HSE06+SOC predicts that holes in Sn2GeF6 (P-1) has a Seebeck coefficient (1e+18 cm⁻³ doping, 900 K) of 735 μV K⁻¹, a Seebeck coefficient (1e+19 cm⁻³ doping, 900 K) of 536 μV K⁻¹, a Seebeck coefficient (1e+20 cm⁻³ doping, 900 K) of 338 μV K⁻¹ and a Seebeck coefficient (1e+21 cm⁻³ doping, 900 K) of 140 μV K⁻¹.

r2SCAN+SOC predicts that holes in Lu2Ti2O7 (C2/m) has a Seebeck coefficient (1e+18 cm⁻³ doping, 900 K) of 824 μV K⁻¹, a Seebeck coefficient (1e+19 cm⁻³ doping, 900 K) of 626 μV K⁻¹, a Seebeck coefficient (1e+20 cm⁻³ doping, 900 K) of 428 μV K⁻¹ and a Seebeck coefficient (1e+21 cm⁻³ doping, 900 K) of 236 μV K⁻¹.

r2SCAN+SOC gives electrons in Ag2BeSiS4 (I-4) a Seebeck coefficient (1e+18 cm⁻³ doping, 900 K) of -516 μV K⁻¹, a Seebeck coefficient (1e+19 cm⁻³ doping, 900 K) of -324 μV K⁻¹ and a Seebeck coefficient (1e+20 cm⁻³ doping, 900 K) of -170 μV K⁻¹.

HSE06+SOC gives holes in the valence band of Cd2GeAs4 (Pnma, #62) a Seebeck coefficient (1e+18 cm⁻³ doping, 900 K) of 141 μV K⁻¹, a Seebeck coefficient (1e+19 cm⁻³ doping, 900 K) of 373 μV K⁻¹, a Seebeck coefficient (1e+20 cm⁻³ doping, 900 K) of 209 μV K⁻¹ and a Seebeck coefficient (1e+21 cm⁻³ doping, 900 K) of 91 μV K⁻¹.

r2SCAN+SOC predicts that mobile electrons in Ga4SbAs3 (P-43m, #215) (remark: The undoped crystal's own electrons and holes change the coefficient by 10 μV/K or more up to 10¹⁸ per cm³ at 900 K, and the second set's often at heavier doping and lower temperature too. Those values hang on the gap, and on giving electrons and holes the same relaxation time. r2SCAN usually makes a gap too narrow. HSE06 gives these bands a gap of 0.69 eV) has a Seebeck coefficient (1e+18 cm⁻³ doping, 900 K) of -188 μV K⁻¹, a Seebeck coefficient (1e+19 cm⁻³ doping, 900 K) of -175 μV K⁻¹ and a Seebeck coefficient (1e+20 cm⁻³ doping, 900 K) of -140 μV K⁻¹.

r2SCAN+SOC gives electrons in Bi2S3 (R-3m) (remark: The undoped crystal's own electrons and holes change the coefficient by 10 μV/K or more up to 10¹⁸ per cm³ at 600 K and up to 10¹⁹ at 900 K, and the second set's often at heavier doping and lower temperature too. Those values hang on the gap, and on giving electrons and holes the same relaxation time. r2SCAN usually makes a gap too narrow. HSE06 gives these bands a gap of 0.61 eV) a Seebeck coefficient (1e+18 cm⁻³ doping, 900 K) of -110 μV K⁻¹, a Seebeck coefficient (1e+19 cm⁻³ doping, 900 K) of -208 μV K⁻¹ and a Seebeck coefficient (1e+20 cm⁻³ doping, 900 K) of -139 μV K⁻¹.

r2SCAN+SOC predicts that mobile electrons in SnCuTm (P63/mmc, #194) (remark: The undoped crystal's own electrons and holes change the coefficient by 10 μV/K or more up to 10²¹ per cm³ at 300 K, up to 10²¹ at 600 K and up to 10²¹ at 900 K, and the second set's often at heavier doping and lower temperature too. Those values hang on the overlap, and on giving electrons and holes the same relaxation time. r2SCAN can close a real gap. In the DFT code and without spin-orbit coupling, HSE06 gives these bands no gap) has a Seebeck coefficient (1e+18 cm⁻³ doping, 900 K) of -5 μV K⁻¹, a Seebeck coefficient (1e+19 cm⁻³ doping, 900 K) of -5 μV K⁻¹, a Seebeck coefficient (1e+20 cm⁻³ doping, 900 K) of -6 μV K⁻¹ and a Seebeck coefficient (1e+21 cm⁻³ doping, 900 K) of -8 μV K⁻¹.

HSE06+SOC gives holes in tetragonal TlInTe2 (I4/mcm) a Seebeck coefficient (1e+18 cm⁻³ doping, 900 K) of 358 μV K⁻¹, a Seebeck coefficient (1e+19 cm⁻³ doping, 900 K) of 345 μV K⁻¹, a Seebeck coefficient (1e+20 cm⁻³ doping, 900 K) of 167 μV K⁻¹ and a Seebeck coefficient (1e+21 cm⁻³ doping, 900 K) of 73 μV K⁻¹.

r2SCAN+SOC gives mobile electrons in Y6Ca2BaO12 (P-6, #174) a Seebeck coefficient (1e+18 cm⁻³ doping, 900 K) of -648 μV K⁻¹, a Seebeck coefficient (1e+19 cm⁻³ doping, 900 K) of -450 μV K⁻¹, a Seebeck coefficient (1e+20 cm⁻³ doping, 900 K) of -251 μV K⁻¹ and a Seebeck coefficient (1e+21 cm⁻³ doping, 900 K) of -41 μV K⁻¹.

HSE06+SOC predicts that mobile electrons in CuAg2PO4 (P1, #1) has a Seebeck coefficient (1e+18 cm⁻³ doping, 900 K) of -602 μV K⁻¹, a Seebeck coefficient (1e+19 cm⁻³ doping, 900 K) of -404 μV K⁻¹, a Seebeck coefficient (1e+20 cm⁻³ doping, 900 K) of -212 μV K⁻¹ and a Seebeck coefficient (1e+21 cm⁻³ doping, 900 K) of -65 μV K⁻¹.

HSE06+SOC predicts that electrons in CaAgVO4 (Pnma) has a Seebeck coefficient (1e+18 cm⁻³ doping, 900 K) of -729 μV K⁻¹, a Seebeck coefficient (1e+19 cm⁻³ doping, 900 K) of -531 μV K⁻¹, a Seebeck coefficient (1e+20 cm⁻³ doping, 900 K) of -334 μV K⁻¹ and a Seebeck coefficient (1e+21 cm⁻³ doping, 900 K) of -150 μV K⁻¹.

r2SCAN+SOC predicts that holes in the valence band of BeNaSb (P63/mmc, #194) (remark: The undoped crystal's own electrons and holes change the coefficient by 10 μV/K or more up to 10¹⁸ per cm³ at 900 K, and the second set's often at heavier doping and lower temperature too. Those values hang on the gap, and on giving electrons and holes the same relaxation time. r2SCAN usually makes a gap too narrow. HSE06 gives these bands a gap of 1.27 eV) has a Seebeck coefficient (1e+18 cm⁻³ doping, 900 K) of 520 μV K⁻¹, a Seebeck coefficient (1e+19 cm⁻³ doping, 900 K) of 385 μV K⁻¹, a Seebeck coefficient (1e+20 cm⁻³ doping, 900 K) of 202 μV K⁻¹ and a Seebeck coefficient (1e+21 cm⁻³ doping, 900 K) of 90 μV K⁻¹.

HSE06+SOC predicts that holes in the valence band of Sr2P2S6 (P21/c, #14) has a Seebeck coefficient (1e+18 cm⁻³ doping, 900 K) of 770 μV K⁻¹, a Seebeck coefficient (1e+19 cm⁻³ doping, 900 K) of 572 μV K⁻¹, a Seebeck coefficient (1e+20 cm⁻³ doping, 900 K) of 373 μV K⁻¹ and a Seebeck coefficient (1e+21 cm⁻³ doping, 900 K) of 176 μV K⁻¹.

HSE06+SOC gives mobile electrons in chalcopyrite MgGeSb2 a Seebeck coefficient (1e+18 cm⁻³ doping, 900 K) of -603 μV K⁻¹, a Seebeck coefficient (1e+19 cm⁻³ doping, 900 K) of -469 μV K⁻¹, a Seebeck coefficient (1e+20 cm⁻³ doping, 900 K) of -280 μV K⁻¹ and a Seebeck coefficient (1e+21 cm⁻³ doping, 900 K) of -116 μV K⁻¹.

HSE06+SOC gives holes in the valence band of SrOHCl (P63mc, #186) (remark: The holes are so heavy that they may hop rather than move in bands, which the calculation assumes) a Seebeck coefficient (1e+18 cm⁻³ doping, 900 K) of 913 μV K⁻¹, a Seebeck coefficient (1e+19 cm⁻³ doping, 900 K) of 715 μV K⁻¹, a Seebeck coefficient (1e+20 cm⁻³ doping, 900 K) of 517 μV K⁻¹ and a Seebeck coefficient (1e+21 cm⁻³ doping, 900 K) of 320 μV K⁻¹.

HSE06+SOC gives electrons in Bi2O3 (Pbcn) a Seebeck coefficient (1e+18 cm⁻³ doping, 900 K) of -574 μV K⁻¹, a Seebeck coefficient (1e+19 cm⁻³ doping, 900 K) of -377 μV K⁻¹, a Seebeck coefficient (1e+20 cm⁻³ doping, 900 K) of -190 μV K⁻¹ and a Seebeck coefficient (1e+21 cm⁻³ doping, 900 K) of -59 μV K⁻¹.